{"formula": "Ca6Mg2Rh", "sg": "Fm-3m", "xc": "r2SCAN meta-GGA", "Fermi-level density of states [per eV per atom]": 0.72}